First-principles data

DFT (PBEsol) predicts that Tl2SCl6 (space group Fm-3m) has a CBM effective mass of 0.51 m_e.
GLLB-SC predicts that GeO<sub>4</sub>Si (space group Fdd2, no. 43) (-1.5% strain applied along the [001] axis) has a CBM effective mass of 0.56 m_e.